Simulation summary

crystal; space group; method; result; measured
RbAuF2; I4/mcm; r²SCAN; "density 6.61 g/cm³; formation energy with respect to competing phases 116 meV per atom; cohesive energy per atom 3.30 eV per atom"; -
Sr2MnFeAs2F2; P42/nmc; r²SCAN; "density 5.22 g/cm³; cohesive energy per atom 4.47 eV per atom; DOS at EF 0.205 per eV per atom"; -
BiSeI; P2/m; r²SCAN+rVV10; "density 6.35 g/cm³; cohesive energy per atom 2.67 eV per atom"; BiSeI (Pnma): density = 7.16 g/cm³ (298 K, X-ray)
Nowotny–Juza LiZnN; -; r²SCAN; "density 4.98 g/cm³; cohesive energy per atom 3.00 eV per atom"; density = 4.61 g/cm³ (antifluorite type)
Pt6Al2Si; P-62m; r²SCAN; "density 15.60 g/cm³; cohesive energy per atom 5.86 eV per atom; DOS at EF 0.39 per eV per atom"; -
Sc2Ni3Al4Si6; I4/mmm; r²SCAN; "density 4.03 g/cm³; formation energy with respect to competing phases 45 meV per atom; cohesive energy per atom 4.80 eV per atom; DOS at EF 0.21 per eV per atom"; -
Ta3GaC2; P63/mmc; r²SCAN; "density 13.42 g/cm³; DOS at EF 0.085 per eV per atom"; -
Sr(OH)2; Pnma; r²SCAN+rVV10; "density 3.55 g/cm³; formation energy with respect to competing phases -55 meV per atom; cohesive energy per atom 4.48 eV per atom"; -
Rb2UO2Cl4; C2/m; GGA-PBE; "density 3.59 g/cm³; cohesive energy per atom 4.48 eV per atom"; -
SrRhGa; P4/nmm; r²SCAN; "density 6.02 g/cm³; formation energy with respect to competing phases -40 meV per atom; cohesive energy per atom 4.06 eV per atom; DOS at EF 0.21 per eV per atom"; -
CuMoO4-III; -; r²SCAN; "density 5.56 g/cm³; formation energy with respect to competing phases -7 meV per atom; cohesive energy per atom 5.13 eV per atom"; -
Cu2HgSiTe4; Pmm2; r²SCAN+rVV10; "density 6.48 g/cm³; cohesive energy per atom 3.06 eV per atom; DOS at EF 0.137 per eV per atom"; Cu2HgSiTe4 (tetragonal, I-42m): density = 6.5416 g/cm³ (calculated from X-ray cell)
CrMoO4; C2/m; GGA-PBE; "density 5.59 g/cm³; formation energy with respect to competing phases 5 meV per atom; cohesive energy per atom 5.79 eV per atom"; -
BeMnF4; Cmcm; r²SCAN+U; "density 3.26 g/cm³; formation energy with respect to competing phases 25 meV per atom"; -
MgSc2Se4 spinel; -; r²SCAN+rVV10; "density 4.14 g/cm³; formation energy with respect to competing phases 1 meV per atom; cohesive energy per atom 4.84 eV per atom"; -
Pd6Pt9P2; R-3; r²SCAN; "density 15.69 g/cm³; formation energy with respect to competing phases 62 meV per atom; cohesive energy per atom 5.03 eV per atom; DOS at EF 0.53 per eV per atom"; -
RbAgF4; I4/mcm; r²SCAN; "density 4.09 g/cm³; formation energy with respect to competing phases 9 meV per atom; cohesive energy per atom 3.10 eV per atom"; -
CaSb2; P21/m; r²SCAN; "density 5.34 g/cm³; formation energy with respect to competing phases 11 meV per atom; cohesive energy per atom 3.11 eV per atom; DOS at EF 0.09 per eV per atom"; -
NaBaPdH3; P63/mmc; r²SCAN; "density 4.64 g/cm³; formation energy with respect to competing phases -8 meV per atom; cohesive energy per atom 2.88 eV per atom"; -
Mg2ZnNi3O6; P2/m; r²SCAN; "density 5.81 g/cm³; formation energy with respect to competing phases 19 meV per atom; cohesive energy per atom 4.83 eV per atom"; -
NaBePdBr5; Pm; r²SCAN+rVV10; "density 4.22 g/cm³; formation energy with respect to competing phases 51 meV per atom; cohesive energy per atom 3.08 eV per atom"; -
rock-salt ThSb; -; r²SCAN; "density 9.07 g/cm³; formation energy with respect to competing phases -66 meV per atom; cohesive energy per atom 5.34 eV per atom; DOS at EF 0.74 per eV per atom"; -
TlAuSe; Cmme; r²SCAN+rVV10; "density 9.61 g/cm³; cohesive energy per atom 3.20 eV per atom"; -
LaO(NO3); Pmmn; r²SCAN+D4; density 4.70 g/cm³; -